Simulation summary

| Formula | Space group | Case | measured | Theory | Remark | Result |
|---|---|---|---|---|---|---|
| α-Si3N4 | P31c, no. 159 | N antisite on the Si site (NSi), direct coordinates 0.08 0.51 0, Wyckoff symbol 6c | - | r2SCAN with HSE06 band edges | further charges may be stable | trap level Et − Ev (2-/3-) 4.18 eV; trap depth Ec − Et (2-/3-) 1.95 eV |
| ferroelectric orthorhombic HfO2 | - | Hf-site Na (NaHf) | - | HSE06 | - | trap level Et − Ev (1-/3-) 1.50 eV; trap depth Ec − Et (1-/3-) 4.59 eV |
| La3AgO6 | P2/m, no. 10 | O self-interstitial (O_i) | - | DD-RSH-CAM | further charges may be stable | trap level Et − Ev (2+/0) 1.61 eV; trap depth Ec − Et (2+/0) 1.82 eV; trap level Et − Ev (0/1-) 2.59 eV; trap depth Ec − Et (0/1-) 0.84 eV; trap level Et − Ev (1-/2-) 2.89 eV; trap depth Ec − Et (1-/2-) 0.55 eV |
| MgGa2Se2S2 | R-3m, no. 166 | Ga-site Zn (ZnGa) | - | r2SCAN+rVV10 with HSE06 band edges | - | trap level Et − Ev (1+/0) 0.50 eV; trap depth Ec − Et (1+/0) 1.88 eV; trap level Et − Ev (0/1-) 0.66 eV; trap depth Ec − Et (0/1-) 1.72 eV |
| Ba2GaNbO6 | Fm-3m, no. 225 | Ga-site Si (SiGa) | - | HSE06 | further charges may be stable | trap level Et − Ev (1+/0) 4.05 eV; trap depth Ec − Et (1+/0) 0.76 eV |
| BeAl2SiN4 | I-42m, no. 121 | Be antisite on the Al site (BeAl) | - | r2SCAN with HSE06 band edges | further charges may be stable | trap level Et − Ev (0/1-) 1.42 eV; trap depth Ec − Et (0/1-) 3.27 eV |
| amorphous La2Hf2O7 | - | B on Hf's site, mean over sites | - | r²SCAN | the same calculation in HSE06 failed its lab check; a learned potential made the glass | trap level Et − Ev (0/1-) 0.27 eV |
| ilmenite-type ZnTiO3 | - | H at an interstitial site (H_i) | - | r2SCAN with HSE06 band edges | further charges may be stable | trap level Et − Ev (1+/1-) 3.90 eV; trap depth Ec − Et (1+/1-) 0.87 eV |
| melt-quenched amorphous LaAlO3 | - | O-site Si (SiO), site-to-site average | - | HSE06 | this method failed its lab check; a learned potential made the glass | trap level Et − Ev (2+/2-) 4.03 eV; trap depth Ec − Et (2+/2-) 1.24 eV |
| diamond (C) | - | substitutional N dopant (NC) | C (diamond, Fd-3m): defect level below the conduction band = 1.7 eV (for N, donor), defect level below the conduction band = 1.7 eV (for N, deep donor) | r2SCAN with HSE06 band edges | - | trap level Et − Ev (1+/0) 3.38 eV; trap depth Ec − Et (1+/0) 1.93 eV; trap level Et − Ev (0/1-) 4.60 eV; trap depth Ec − Et (0/1-) 0.70 eV |
| pseudowollastonite-type BaGeO3 | - | O-site C (CO), Wyckoff site 8f, x = 0.11, y = 0.31, z = 0.75 | - | HSE06 | - | trap level Et − Ev (4+/3+) 0.86 eV; trap depth Ec − Et (4+/3+) 4.55 eV; trap level Et − Ev (1-/2-) 4.62 eV; trap depth Ec − Et (1-/2-) 0.80 eV |
| Ca3VN3 | Cmcm, no. 63 | N-site C (C_N), 8g (0.19, 0.62, 0.25) | - | r2SCAN with HSE06 band edges | - | trap level Et − Ev (0/1-) 0.79 eV; trap depth Ec − Et (0/1-) 1.09 eV |